Calculated properties

We ran DFT (r2SCAN) on K2RuO2 in P-42m and found that its total magnetic moment per formula unit is 0.00 μ_B. We ran DFT (r2SCAN) on PbPtF8 in P1 and found that its magnetic moment is 0.00 μB per formula unit. When CsNaMnCl4Br2 in I-4m2 is calculated with DFT (PBEsol) (remark: another spin order may be lower), the total spin moment is 3.00 μB/formula unit. We ran r2SCAN+U on Mg8MnMo15O32 in P-1 and found that its total spin moment is 0.00 μB/formula unit. We ran DFT (r2SCAN) on ScW2B4 in Immm and found that its net moment per formula unit is 0.00 μB. When ErAlO3 perovskite is calculated with r2SCAN0 (remark: 4f moments left out), the total magnetic moment is 0.00 μB per formula unit. We ran DFT (PBE) on Sc2Pt3Si2 in Pbam and found that its total magnetic moment per formula unit is 0.00 μ_B. When YbHgF4 in I4_1/amd is calculated with DFT (PBE), the net magnetic moment is 0.50 μB per formula unit. When CdZnSb2 in P2_1/c is calculated with r2SCAN+rVV10, the magnetic moment is 0.00 μB/formula unit. When TlNiUTe3 in Cmcm is calculated with r2SCAN+rVV10, the total magnetic moment is 0.00 μB per formula unit. When V3SbO6 in R3 is calculated with PBE+U (remark: another spin order may be lower), the magnetic moment is 2.0 μB per formula unit. When Ca4C3 in Pc is calculated with DFT (r2SCAN), the total magnetic moment per formula unit is 0.00 μB. When CuCo2Se3 in C2/m is calculated with r2SCAN+rVV10 (remark: the magnetic order is undecided), the magnetic moment is 1.45 μB/formula unit. We ran r2SCAN+U on CoCrVO5 in C2/c and found that its net magnetic moment is 0.00 μB per formula unit. We ran DFT (r2SCAN) on Co6Pt2Si in Cmcm and found that its magnetic moment is 11.33 μB per formula unit. When Ta3MoMn8 in P3m1 is calculated with DFT (r2SCAN), the total spin moment is 0.00 μB per formula unit. We ran DFT (r2SCAN) on K3CoO2 in P42/mnm (remark: the magnetic order is undecided) and found that its total magnetic moment is 2.00 μB per formula unit. We ran DFT (r2SCAN) on URh2Sn in I4/mmm and found that its magnetic moment is 2.63 μB/formula unit. When TaVSe5 in Pm is calculated with DFT (PBE) (remark: another spin order may be lower), the total magnetic moment per formula unit is 0.69 μB. When MnPd2O6 in P-31m is calculated with DFT (r2SCAN), the net magnetic moment is 3.00 μB per formula unit. When Hg4CdO5 in Imm2 is calculated with HSE06+D3, the total spin moment is 0.00 μB/formula unit. When CdSnAs2 in P-4m2 is calculated with r2SCAN+rVV10, the magnetic moment is 0.00 μB/formula unit. We ran LAK on Mn2Sb in P-62m (remark: another spin order may be lower) and found that its total magnetic moment per formula unit is 6.87 μB. When TiVN2 in Fd-3m is calculated with DFT (r2SCAN), the total magnetic moment per formula unit is 0.00 μB.